Computed values

| Formula | Space group | Case | Theory | Remark | Result |
|---|---|---|---|---|---|
| monoclinic YbLi2GeO2S2 | C2 | - | DFT-r2SCAN | - | conduction-band density-of-states effective mass 0.43 m_0; 300 K effective density of conduction-band states N_C 7.1e+18 cm⁻³; energy separation to the next conduction band 1.30 eV; ΔE(VB1–VB2) 0.00 eV |
| monoclinic Ga2AgCa2 | C2/m | - | DFT-r2SCAN | - | bulk resistivity times mean free path along the axis where the product is largest 37.5 ×10⁻¹⁶ Ω m² |
| BeZn3Cd2S4Se2 | P1 | - | PET-OMAD-S (machine-learned potential) | - | V/N 20.8 A^3/atom |
| HoPtAu | P-62m | - | DFT-r2SCAN | - | V/N 20.1 A^3/atom |
| monoclinic TiGa4O8 | C2/m | V_Ga center, 4i, frac. coords. 0.46 0 0.29, growth conditions minimizing the defect's E_form | r2SCAN with HSE06 band edges | - | defect formation energy with E_F halfway between the VBM and CBM 3.07 eV |
| orthorhombic K2GeAs2 | Ibam | n-type carriers | r2SCAN+SOC | The undoped crystal's own electrons and holes change the coefficient by 10 μV/K or more up to 10¹⁸ per cm³ at 900 K, and the second set's often at heavier doping and lower temperature too. Those values hang on the gap, and on giving electrons and holes the same relaxation time. r2SCAN usually makes a gap too narrow. HSE06 gives these bands a gap of 1.58 eV | (S²σ/τ)_max at T = 300 K 12 ×10¹⁰ W/(m K² s); (S²σ/τ)_max at T = 600 K 31 ×10¹⁰ W/(m K² s); (S²σ/τ)_max at T = 900 K 46 ×10¹⁰ W/(m K² s) |
| monoclinic In4SiS4 | Cc | n-type carriers | r2SCAN+SOC | The undoped crystal's own electrons and holes change the coefficient by 10 μV/K or more up to 10¹⁸ per cm³ at 900 K, and the second set's often at heavier doping and lower temperature too. Those values hang on the gap, and on giving electrons and holes the same relaxation time. r2SCAN usually makes a gap too narrow. HSE06 gives these bands a gap of 1.18 eV | thermopower at 600 K for a doping level of 1e+18 cm⁻³ -654 uV/K; thermopower at 600 K for a doping level of 1e+19 cm⁻³ -456 uV/K; thermopower at 600 K for a doping level of 1e+20 cm⁻³ -262 uV/K; thermopower at 600 K for a doping level of 1e+21 cm⁻³ -81 uV/K |
| orthorhombic IrZr3N | Cmcm | - | DFT-r2SCAN | - | crystallographic density D_x 9.41 g/cc; ΔE vs. competing phases -16 meV per atom; cohesive energy of the solid 7.07 eV atom⁻¹; electronic DOS g(E_F) 0.50 per eV per atom |
| FeCo6Si3 | P21/m | - | DFT-r2SCAN | - | V/N 10.7 A^3/atom |
| TlAuCl4 | C2/c | - | r2SCAN+rVV10 | - | band center ε_3p − E_VBM of occupied Cl states -1.99 eV |
| tetragonal Au3AgSr2Ge4 | P-4m2 | - | DFT-r2SCAN | - | electric field gradient V_zz at Sr 2.22 ×10²¹ V/m²; asymmetry parameter η of the Sr EFG tensor 0.06; magnitude of C_Q(Sr) 16.3 MHz; highest zero-field quadrupole resonance frequency of the Sr nuclei 2.72 MHz; electric field gradient V_zz at Ag -1.23 ×10²¹ V/m²; asymmetry parameter η of the Ag EFG tensor 0.00 |
| LiTlNpCl6 | P-31c | - | r2SCAN+U | - | magnetization M 0.33 μB/atom |
| trigonal Nb3TiCN3 | P3m1 | biaxially strained by +1.6% in the (0001) plane | DFT-r2SCAN | - | lattice parameter along the a axis 3.100 Å; cell parameter along the c axis 10.45 Å; crystallographic density D_x 7.263 g/cc; average nearest-neighbor distance 2.179 Å; shortest Ti nearest-neighbour distance 2.118 Å; maximum distance from Ti to its first-shell neighbors 2.288 Å |
| monoclinic PdSr2Br | P21/m | - | r2SCAN+rVV10 | - | imaginary dielectric function ε_2 (interband only) at 0.5 eV 31; imaginary dielectric function ε_2 (interband only) at 0.75 eV 14; imaginary dielectric function ε_2 (interband only) at 1 eV 8.1; imaginary dielectric function ε_2 (interband only) at 1.25 eV 8.3; imaginary dielectric function ε_2 (interband only) at 1.5 eV 5.8; imaginary dielectric function ε_2 (interband only) at 2 eV 5.8 |
| tetragonal AuNa2 | I4/mcm | n-type carriers | r2SCAN+SOC | The undoped crystal's own electrons and holes change the coefficient by 10 μV/K or more up to 10²¹ per cm³ at 300 K, up to 10²¹ at 600 K and up to 10²¹ at 900 K, and the second set's often at heavier doping and lower temperature too. Those values hang on the overlap, and on giving electrons and holes the same relaxation time. r2SCAN can close a real gap | thermopower at 600 K for a doping level of 1e+18 cm⁻³ -4 uV/K; thermopower at 600 K for a doping level of 1e+19 cm⁻³ -4 uV/K; thermopower at 600 K for a doping level of 1e+20 cm⁻³ -4 uV/K; thermopower at 600 K for a doping level of 1e+21 cm⁻³ -3 uV/K |
| monoclinic AgSeO3 | C2/m | - | r2SCAN+rVV10 | - | computed monolayer band gap 0.50 eV |